Simulation summary

C54 TiSi2 (Fddd)
functional: r2SCAN
unit cell volume: 335.2 Å³
number of atoms in the cell: 24

LiBaSb (P4/nmm)
functional: r2SCAN
unit cell volume: 187.4 Å³
number of atoms in the cell: 6

Ti4CuZnN2 (P-6m2)
functional: r2SCAN
unit cell volume (8 atoms): 101.6 Å³

KNiRhCl6 (P-31m)
functional: PET-OMat-S (machine-learned potential)
unit cell volume: 495.8 Å³
number of atoms in the cell: 18
volume per atom: 27.54 Å³

AgFeF5 (C2/c)
functional: r2SCAN+U
unit cell volume (Z = 4): 396.8 Å³

FeGeTe3 (R3m)
functional: r2SCAN+rVV10
unit cell volume (hexagonal axes): 388.9 Å³
number of atoms in the cell: 15
volume per atom: 25.93 Å³

Co3Ga (P63/mmc)
functional: r2SCAN
unit cell volume (8 atoms): 91.04 Å³

Li7Mg4Rh11Ga22 (C2/m)
functional: BEEF-vdW
unit cell volume: 1309 Å³
number of formula units Z: 2

bcc antimony
functional: PBE+D3(BJ)
unit cell volume (2 atoms): 53.13 Å³

VNi5 (Cmmm)
functional: HSE06
unit cell volume (12 atoms): 128.1 Å³

rubidium hexafluorobromate (R-3)
functional: r2SCAN
unit cell volume (hexagonal axes, 24 atoms): 383.0 Å³

CuAu-ordered Ga0.5Al0.5N (P-4m2)
functional: MACE-MPA-0+D3(BJ) (machine-learned potential)
unit cell volume (4 atoms): 43.65 Å³

ordered Sc0.25In0.25Al0.25Ga0.25N (Cm)
functional: r2SCAN
unit cell volume: 169.1 Å³
number of atoms in the cell: 16

rock-salt yttrium antimonide (Fm-3m)
functional: PBEsol
unit cell volume: 228.6 Å³
number of formula units Z: 4

ZrSnGe2 (P21/c)
functional: r2SCAN
unit cell volume: 1344 Å³
number of atoms in the cell: 64

V13WS26 (P-3)
functional: r2SCAN
unit cell volume (Z = 1): 723.6 Å³